Computed values

Within SCAN, anti-NiAs-type niobium nitride is found to have a conventional cell volume of 43.03 Å³, a number of formula units Z of 2 and a volume per atom of 10.76 Å³.
InNi$_2$Sc (Immm) was studied in hybrid DFT (HSE06), where its conventional cell volume equals 121.1 Å³ and its number of atoms in the cell equals 8.
CCdHfNb (P2/m) was studied in DFT (r2SCAN), where its conventional cell volume (Z = 2) equals 132.4 Å³ and its volume per atom equals 16.55 Å³.
Within PET-MAD-S 1.6 (machine-learned potential), CGe$_3$Si$_3$Sn (Cm) is found to have a conventional cell volume of 314.4 Å³ and a number of formula units Z of 2.
EuI$_4$Pb (P2/m) was studied in r2SCAN+rVV10, where its conventional cell volume (6 atoms) equals 257.8 Å³.
Within DFT (r2SCAN), BaCN2 (P3121) is found to have a conventional cell volume of 199.6 Å³, a number of atoms in the cell of 12 and a volume per atom of 16.63 Å³.
Within SevenNet-l3i5 (machine-learned potential), Ge2CSi3N8 (Pm) is found to have a conventional cell volume of 148.0 Å³ and a number of atoms in the cell of 14.
BeTe (F-43m) was studied in PET-OMAD-S (machine-learned potential), where its conventional cell volume equals 177.1 Å³, its number of atoms in the cell equals 8 and its volume per atom equals 22.13 Å³.
HfO$_2$S$_2$Zr (P2$_1$) was studied in DFT (r2SCAN), where its conventional cell volume equals 185.4 Å³ and its number of formula units Z equals 2.
K$_2$PbSeTe (P2$_1$/m) was studied in DFT (r2SCAN), where its conventional cell volume equals 413.5 Å³, its number of atoms in the cell equals 10 and its volume per atom equals 41.35 Å³.
Within MACE-MPA-0 (machine-learned potential), HfOP$_3$Zr$_3$ (Immm) is found to have a conventional cell volume (32 atoms) of 537.6 Å³ and a volume per atom of 16.80 Å³.
Al$_3$CuNiRu (Amm2) was studied in DFT-LDA, where its conventional cell volume (12 atoms) equals 147.5 Å³.